tetragonal LaIrGaN in P4/nmm by PET-OMAD-S (machine-learned potential) -> volume of the conventional unit cell 137.8 Å³, number of atoms in the cell 8, volume per atom 17.23 Å³
monoclinic FeNbO$_2$Se$_2$ in P2/m by rev-vdW-DF2 -> volume of the conventional unit cell 97.23 Å³, number of formula units Z 1
rhombohedral MgAl$_2$HfN$_4$ in R-3m by DFT (r2SCAN) -> volume of the conventional unit cell (hexagonal axes, 24 atoms) 265.4 Å³
hexagonal AuRh$_3$ in P-6m2 by DFT-PBEsol -> volume of the conventional unit cell (Z = 1) 57.86 Å³, volume per atom 14.46 Å³
rhombohedral Li$_3$In$_2$ in R-3m by DFT (r2SCAN) -> volume of the conventional unit cell (hexagonal axes, Z = 3) 284.1 Å³, volume per atom 18.94 Å³
trigonal SnGe$_2$SeTe$_2$ in P3m1 by DFT-PBEsol -> volume of the conventional unit cell (6 atoms) 157.6 Å³
orthorhombic MgNi$_2$P in Pnma by MACE-MPA-0 (machine-learned potential) -> volume of the conventional unit cell 207.2 Å³, number of formula units Z 4
Ba2Rh2Zn in R-3m by hybrid DFT (HSE06) -> volume of the conventional unit cell (hexagonal axes) 504.3 Å³, number of atoms in the cell 15
tetragonal Ca$_2$La$_5$Y in I4/mmm by DFT (r2SCAN) -> volume of the conventional unit cell 611.5 Å³, number of atoms in the cell 16
trigonal SrAl$_2$Si$_2$ in P-3m1 by SevenNet-l3i5 (machine-learned potential) -> volume of the conventional unit cell (5 atoms) 114.2 Å³
tetragonal zirconium oxide in I4/m by r2SCAN+SOC -> volume of the conventional unit cell (24 atoms) 346.0 Å³
Ti3VO8 in P-4m2 by DFT-PBE -> volume of the conventional unit cell (Z = 1) 138.1 Å³, volume per atom 11.51 Å³
kesterite Ag$_2$ZnSnTe$_4$ by hybrid DFT (HSE06) -> volume of the conventional unit cell (16 atoms) 518.9 Å³
monoclinic Sc$_2$Zn$_2$InGaO$_8$ in Cm by DFT (r2SCAN) -> volume of the conventional unit cell 338.8 Å³, number of formula units Z 2
cubic RbNpS$_3$ in Pm-3m by r2SCAN+rVV10 -> volume of the conventional unit cell 138.2 Å³, number of formula units Z 1, volume per atom 27.64 Å³
Ba6BiB3S12 in P21/c by DFT-PBE -> volume of the conventional unit cell (Z = 4) 2319 Å³, volume per atom 26.35 Å³
Rh5Pt4 in I4/mmm by DFT (r2SCAN) -> volume of the conventional unit cell (Z = 2) 261.0 Å³
monoclinic Sb$_2$SeTe$_2$ in C2/m by DFT (LDA) -> volume of the conventional unit cell (Z = 4) 578.8 Å³
cubic Mg$_6$NPSb$_2$ in Fm-3m by SevenNet-l3i5 (machine-learned potential) -> volume of the conventional unit cell (Z = 4) 792.6 Å³
wurtzite SiGe by DFT-PBEsol -> volume of the conventional unit cell 84.75 Å³, number of atoms in the cell 4
tetragonal PtAg$_2$Au$_3$ in P4mm by DFT (LDA) -> volume of the conventional unit cell 96.57 Å³, number of formula units Z 1
monoclinic Au$_2$HgSnS$_3$Te in Cm by WC -> volume of the conventional unit cell 405.9 Å³, number of atoms in the cell 16
trigonal W$_4$Mo$_2$C$_3$Si$_3$ in P3m1 by TM -> volume of the conventional unit cell (12 atoms) 148.5 Å³, volume per atom 12.38 Å³
cubic Sr$_2$SnTiO$_6$ in Fm-3m by DFT-PBE -> volume of the conventional unit cell 520.6 Å³, number of atoms in the cell 40